Computed values

- LaNi2Rh (space group R-3m): r²SCAN total spin moment 0.00 μB/formula unit
- chromatite (CaCrO$_4$): r2SCANh magnetic moment 0.00 μB per formula unit
- Fe$_4$CuNi$_2$ (space group R$\bar{3}$m): GGA-PBE (remark: another spin order may be lower) total spin moment per formula unit 12.01 μB
- johachidolite (CaAlB$_3$O$_7$): r²SCAN net magnetic moment 0.00 μB/formula unit
- Cd$_{15}$Zn$_{16}$InPTe$_{31}$ (space group Cm): HSEsol magnetic moment 0.00 μB/formula unit
- ScTiNi$_2$Sn$_2$ (space group P$\bar{4}$m2): r²SCAN total spin moment 0.00 μB per formula unit
- AgCu$_2$TaS$_4$ (space group P$\bar{4}$2m): r²SCAN net moment m per formula unit 0.00 μB
- Cu$_6$RuPdN$_2$ (space group P4/mmm): GGA-PBEsol (remark: another spin order may be lower) total magnetic moment 1.67 μB/formula unit
- Mn$_2$V$_2$Se$_3$S$_3$ (space group Pm): GGA-PBEsol (remark: another spin order may be lower) magnetic moment per formula unit 5.62 μB
- VS2 (space group P1): r2SCAN+U+rVV10 (remark: the magnetic order is undecided) total magnetic moment per formula unit 1.0 μB
- NaBiNi2O6 (space group P312): r²SCAN net magnetic moment 0.00 μB per formula unit
- Sc$_2$CrPd$_9$ (space group P4/mmm): mBEEF (remark: other calculations of this phase find no net moment) net magnetic moment 2.79 μB per formula unit
- Ba$_3$Gd$_2$P$_4$S$_{16}$ (space group Pbcn): PBE+D3 (remark: in its own antiferromagnetic order) total spin moment per formula unit 0.00 μB
- MnMoCo$_2$ (space group P4/mmm): SOGGA net magnetic moment 1.08 μB/formula unit
- Sr3Bi2O (space group Pbam): r²SCAN magnetic moment per formula unit 0.00 μB
- Mn3Fe9NiPt2 (space group Cm): HSE (remark: another spin order may be lower) magnetic moment 38.48 μB/formula unit